First-principles data

According to HSE06, CuAsS2 in R-3 has a theoretical band gap of 1.78 eV.

According to HSE06 with spin–orbit coupling, Al6C3N2 in R-3m has a undoped Seebeck coefficient with scattering by density of states (300 K) of -656 μV/K, a undoped Seebeck coefficient with scattering by density of states (600 K) of -361 μV/K and a undoped Seebeck coefficient with scattering by density of states (900 K) of -264 μV/K.

According to r2SCAN, the monoclinic TiTa$_{5}$C$_{4}$(20$\bar{1}$) surface in C2/m, #12 (terminated by a half layer of Ta over 2 C) has a tensile surface stress averaged over directions of 3.5 N/m.

According to r2SCAN, NaLiPdSe2 in Cmc21 has a quadrupole coupling size (Li) of 0.083 MHz and a highest NQR line (Li) of 0.042 MHz.

According to r2SCAN, tetragonal Ba$_{2}$PdPt$_{3}$Sb$_{4}$ in P$\bar{4}$m2, #115 has a nearest neighbours (Pt–Sb) of 2.71 Å, a nearest neighbours (Pd–Sb) of 2.73 Å and a nearest neighbours (Ba–Pd) of 3.53 Å.

At the r2SCAN+rVV10 shifted to the HSE06 gap level, orthorhombic FrAgPaS$_{3}$ in Cmcm, #63 shows a refractive index at long wavelengths of 2.19, an electronic permittivity of 4.82, a refractive index at 589 nm of 2.28, a birefringence at long wavelengths of 0.160, a birefringence at 589 nm of 0.202 and an onset of direct absorption at 1 per μm of 2.66 eV.

According to r2SCAN, hexagonal CaSn$_{3}$O$_{4}$ in P$\bar{6}$2c, #190 has a hole mass (harmonic mean over directions) of 1.501 m_e.

At the r2SCAN level, orthorhombic Ni$_{2}$Pt in Cmcm, #63 shows a magnetisation of 0.63 T and a spin polarisation at Fermi level of -75 %.

According to r2SCAN, tetragonal EuPt$_{2}$As$_{2}$ in P4/nmm, #129 has a largest spin moment within a sphere of 6.78 μB.

According to mBJ, monoclinic ordered InGa$_{0.5}$Al$_{0.5}$O$_{3}$ in Cm, #8 (biaxially strained by -0.5% in the (010) plane) (remark: doubtful) has a hole mass (harmonic mean over directions) of 2.391 m_e.

At the r2SCAN level, La2CoCuZn in P2_1/m shows a states at the Fermi level per eV per atom of its element (La 5d) of 0.86, a states at the Fermi level per eV per atom of its element (La 4f) of 0.094, a states at the Fermi level per eV per atom of its element (Co 3d) of 0.58, a states at the Fermi level per eV per atom of its element (Cu 3d) of 0.068 and a states at the Fermi level per eV per atom of its element (Zn 3d) of 0.008.

At the r2SCAN with HSE06 band edges level, an aluminum atom occupying a germanium lattice site (AlGe) in tetragonal ordered ZnGe$_{0.5}$Si$_{0.5}$N$_{2}$ in I$\bar{4}$, #82 (remark: further charges may be stable) shows a transition level above valence band (0/-1) of 0.58 eV and a transition level below conduction band (0/-1) of 3.42 eV.

At the r2SCAN+rVV10 level, the (100) surface of BaZrSe3 in Pnma shows a surface energy of 0.61 J/m².

According to r2SCAN, hexagonal CaAuIn in P6$_{3}$/mmc, #194 has a width of hyperbolic range of 0.00 eV and a mean interband ε2 from 800 to 2500 nm of 16.

At the r2SCAN+rVV10 level, rhombohedral K$_{2}$Ge(OH)$_{6}$ in R$\bar{3}$, #148 shows a shear modulus of 21 GPa and a Young's modulus of 54 GPa.

At the r2SCAN level, orthorhombic LaPtGe$_{2}$ in Cmcm, #63 shows a percent change of axes for 1 percent of volume (a) of 0.43, a percent change of axes for 1 percent of volume (b) of 0.24 and a percent change of axes for 1 percent of volume (c) of 0.33.